First-principles data

Ti4TaC5 in I4/m by HSE06 hybrid DFT => DOS within ~0.2 eV of EF 0.153 states/eV per atom, shear modulus (VRH average) 223.6 GPa, modulus of elasticity (Hill average) 534.8 GPa, elastic stiffness constant C11 594.1 GPa, elastic stiffness constant C12 141.7 GPa, elastic stiffness constant C13 141.5 GPa
MnFe2PdNi2 in #123 by HSE06 hybrid DFT => DOS within ~0.2 eV of EF 0.276 states/eV per atom, spin polarisation near the Fermi level -25.45 %, maximum local spin moment 3.970 μ_B
MgPt4PdSb in #123, +1.5% biaxial strain in the (001) plane, other dimensions held by DFT (PBEsol) => DOS within ~0.2 eV of EF 0.391 states/eV per atom, strain energy 7.742 meV atom⁻¹, average in-plane stress (σxx + σyy)/2 (tensile > 0) 5.665 GPa
MnRh in #221, +1.6% biaxial strain in the (110) plane by HSE06 hybrid DFT => DOS within ~0.2 eV of EF 0.430 states/eV per atom, spin polarisation near the Fermi level -2.96 %, maximum local spin moment 4.324 μ_B, strain energy 6.421 meV atom⁻¹, average in-plane stress (σxx + σyy)/2 (tensile > 0) 4.188 GPa [experimental value: unstrained MnRh (tetragonal CuAu (L1_0) type, P4/mmm): ordered moment = 2.3 μB (for Mn, 77 K, neutron diffraction)]
NbCr8 in #139 by DFT (PBEsol) => DOS within ~0.2 eV of EF 0.649 states/eV per atom
Ca3LaSe4 in #65, -0.75% uniaxial strain along [010] by r2SCAN meta-GGA => DOS within ~0.2 eV of EF 0.273 states/eV per atom, strain energy 0.636 meV atom⁻¹, uniaxial tensile stress (negative in compression) -0.970 GPa
Mg3AuGa3Ge2 in #189 by mBEEF => DOS within ~0.2 eV of EF 0.277 states/eV per atom
Ta2NbGe2(100) surface in #127, 6.8 Å film by vdW-DF2 => DOS within ~0.2 eV of EF 1.014 states/eV per atom